Simulation summary

hybrid DFT (HSE06) gives Y3MnGaS7 (P63) a high-frequency dielectric constant of 6.41, a RI of 2.53, a n_max − n_min of 0.058, a normal-incidence reflectivity from ε∞ of 0.188 and a high-frequency polarizability α∞ of 38.4 Å³ per formula unit. hybrid DFT (HSE06) gives ZrS2 (R-3m) a high-frequency dielectric constant of 7.08, a RI of 2.66, a n_max − n_min of 0.798, a normal-incidence reflectivity from ε∞ of 0.206 and a high-frequency polarizability α∞ of 11.2 Å³ per formula unit. Experiment gives ZrS2 (CdI2 type, P-3m1) an electronic permittivity of 9.23 (in the basal plane, 298 K, infrared reflectance). Experiment gives ZrS2 (P-3m1) a refractive index of 1.74 (along c). DFT (r2SCAN) predicts that ZnRh2Se4 (Fd-3m) has a high-frequency dielectric constant of 14.4, a lattice contribution to the static dielectric constant of 1.04, a RI of 3.79, a n_max − n_min of 0.000, a normal-incidence reflectivity from ε∞ of 0.339 and a high-frequency polarizability α∞ of 27.9 Å³ per formula unit. DFT (r2SCAN) gives BaAg2Hg2O4 (P4/nbm) a high-frequency dielectric constant of 5.48, a lattice contribution to the static dielectric constant of 4.45, a RI of 2.34, a n_max − n_min of 0.166, a normal-incidence reflectivity from ε∞ of 0.161 and a high-frequency polarizability α∞ of 23.6 Å³ per formula unit. hybrid DFT (HSE06) predicts that In2CrTeO8 (Cmmm, No. 65) has a high-frequency dielectric constant of 4.75, a RI of 2.18, a n_max − n_min of 0.410, a normal-incidence reflectivity from ε∞ of 0.138 and a high-frequency polarizability α∞ of 18.7 Å³ per formula unit. DFT (r2SCAN) gives Mg3MoN4 (C2/m, No. 12) a high-frequency dielectric constant of 5.29, a lattice contribution to the static dielectric constant of 6.86, a RI of 2.30, a n_max − n_min of 0.094, a normal-incidence reflectivity from ε∞ of 0.155 and a high-frequency polarizability α∞ of 13.7 Å³ per formula unit. hybrid DFT (HSE06) predicts that La2HfN2S2 (I4/mmm, No. 139) has a high-frequency dielectric constant of 7.33, a RI of 2.71, a n_max − n_min of 0.043, a normal-incidence reflectivity from ε∞ of 0.212 and a high-frequency polarizability α∞ of 21.5 Å³ per formula unit. DFT (r2SCAN) predicts that Ca10V3O12(PO4)3F2 (P-6, No. 174) has a high-frequency dielectric constant of 3.06, a lattice contribution to the static dielectric constant of 7.12, a RI of 1.75, a n_max − n_min of 0.008, a normal-incidence reflectivity from ε∞ of 0.074 and a high-frequency polarizability α∞ of 53.1 Å³ per formula unit.